compound; symmetry; method; result
Lu2PdGa8; P4/mmm; DFT (r2SCAN); "cell volume 196.8 Å³; number of atoms in the cell 11"
C2H5F6N2Bi; P21/c; rVV10; "unit-cell volume (Z = 4) 737.2 Å³; volume per atom 11.52 Å³"
TlMg2; Pnma; DFT (r2SCAN); "cell volume 275.2 Å³; number of formula units Z 4"
Au3CuAg4As4; I-42m; HISS; cell volume (Z = 2) 445.0 Å³
Cu4S3O; I-42m; DFT (r2SCAN); "unit cell volume (Z = 2) 251.9 Å³; volume per atom 15.75 Å³"
HgIrLu2; P4/mmm; DFT (r2SCAN); unit cell volume (Z = 1) 84.56 Å³
BiPdBaO6; P312; hybrid DFT (HSE06); "conventional cell volume 145.1 Å³; number of formula units Z 1; volume per atom 16.12 Å³"
RuY2Li; P4/mmm; r2SCAN+rVV10; "unit-cell volume 94.12 Å³; number of formula units Z 1"
PbSe2; Pnnm; AM05; unit-cell volume (Z = 2) 189.2 Å³
Li2Ce4N4S3; R-3m; r2SCAN+rVV10; "unit cell volume (hexagonal axes) 661.4 Å³; number of atoms in the cell 39; volume per atom 16.96 Å³"
ZnCa2Te2S; Cmc21; hybrid DFT (HSE06); volume of the conventional unit cell (24 atoms) 701.5 Å³
Tl-2212 (Cu2CaBa2Tl2O8); -; optB88-vdW; volume of the conventional unit cell (30 atoms) 448.5 Å³
Lu2AgCuTe4; P3m1; r2SCAN+rVV10; "volume of the unit cell 228.6 Å³; number of atoms in the cell 8; volume per atom 28.57 Å³"
CoAlO4H2; Pm; r2SCAN+rVV10; "conventional cell volume 61.28 Å³; number of formula units Z 1; volume per atom 7.660 Å³"
Pd6NiPtGe4Si4; Cm; DFT (PBEsol); "volume of the unit cell 477.6 Å³; number of atoms in the cell 32"
V3RuP4; Cmce; DFT (PBE); "unit cell volume 431.0 Å³; number of atoms in the cell 32"
PtSb2S4; C2/m; r2SCAN+rVV10; unit cell volume (14 atoms) 352.1 Å³
Ti3GeO; Cmcm; DFT (PBEsol); "unit cell volume 260.9 Å³; number of atoms in the cell 20"
Al2MgTe4; R-3m; r2SCAN+rVV10; volume of the unit cell (hexagonal axes, Z = 3) 649.7 Å³
rutile PbO2; -; DFT (PBE); "conventional cell volume 89.22 Å³; number of atoms in the cell 6; volume per atom 14.87 Å³"
Cu3Al; R-3m; DFT (PBEsol); unit-cell volume (hexagonal axes, 12 atoms) 143.7 Å³
GaIn5NAs5; P3m1; DFT (r2SCAN); "cell volume 308.2 Å³; number of atoms in the cell 12"
Pb8SeS5Te2; Fmm2; hybrid DFT (HSE06); "unit-cell volume 1881 Å³; number of atoms in the cell 64; volume per atom 29.39 Å³"
Nb2TeBr3; C2/m; r2SCAN+D4; "conventional cell volume (24 atoms) 640.6 Å³; volume per atom 26.69 Å³"
HgIn4Sb4Te; R3m; SOGGA; "unit-cell volume (hexagonal axes) 1028 Å³; number of formula units Z 3; volume per atom 34.27 Å³"
Pt2NiMg5O8; P4/mmm; r2SCAN+U; "cell volume V 175.7 Å³; number of formula units Z 1; volume per atom 10.98 Å³"
Zn2SnTe2Se2; P2; AM05; "cell volume V (Z = 1) 197.1 Å³; volume per atom 28.15 Å³"
WGa2CaTe6; P1; DFT (r2SCAN); cell volume (Z = 8) 2569 Å³
CoLaC2; Amm2; DFT (r2SCAN); "volume of the conventional unit cell 108.9 Å³; number of atoms in the cell 8"
SnCoO3; R-3; r2SCAN+U; unit cell volume (hexagonal axes, Z = 6) 342.9 Å³
TiAg2Na2S4; C222; DFT (PBEsol); "unit-cell volume 408.0 Å³; number of formula units Z 2"
Ti2SeS; P-6m2; DFT (PBE); unit-cell volume (4 atoms) 64.04 Å³